1. MgIn2SiN4 (I-42m): r2SCAN volume of the unit cell 207.1 Å³, number of atoms in the cell 16, volume per atom 12.95 Å³
2. cubic antiperovskite Sr3SiO: MACE-MPA-0 (machine-learned potential) volume of the unit cell 128.5 Å³, number of atoms in the cell 5
3. monoclinic LaNbS4 (C2/c, No. 15): r2SCAN volume of the unit cell (24 atoms) 565.8 Å³
4. SiGe (P-6m2): LDA volume of the unit cell 83.65 Å³, number of formula units Z 2
5. orthorhombic TlPbSCl (Cmc2_1, No. 36): r2SCAN volume of the unit cell 466.2 Å³, number of atoms in the cell 16, volume per atom 29.14 Å³
6. tetragonal BAlP2 (P-4m2, No. 115): AM05 volume of the unit cell (Z = 2) 127.1 Å³
7. orthorhombic AcSnGe (Cmcm, No. 63): r2SCAN volume of the unit cell 360.1 Å³, number of formula units Z 4, volume per atom 30.01 Å³
8. cubic Ba2FeUO6 (Fm-3m, No. 225): PBE volume of the unit cell (40 atoms) 601.6 Å³
9. CePt2Zn3 (P6/mmm): r2SCAN volume of the unit cell 105.2 Å³, number of atoms in the cell 6, volume per atom 17.53 Å³
10. rhombohedral HgZn4Te5 (R3m, No. 160): HSE06 volume of the unit cell (hexagonal axes) 907.0 Å³, number of formula units Z 3, volume per atom 30.23 Å³
11. Sc2O2ClI (P4mm): mBEEF volume of the unit cell (6 atoms) 121.5 Å³, volume per atom 20.25 Å³
12. MgHgZn2Se4 (P-4m2): PBEsol volume of the unit cell 198.5 Å³, number of formula units Z 1
13. Pb3ZnSn2Te6 (Amm2): HSE06 volume of the unit cell (24 atoms) 781.5 Å³
14. monoclinic PbAl4O7 (C2/c, No. 15): r2SCAN volume of the unit cell 636.0 Å³, number of atoms in the cell 48
15. C18H10Te4 (P-1): HSE06+D3(BJ) (remark: doubtful: the cell isn't fully relaxed) volume of the unit cell 403.5 Å³, number of atoms in the cell 32
16. orthorhombic Ru3Al5 (Cmm2, No. 35): SOGGA volume of the unit cell (Z = 2) 220.6 Å³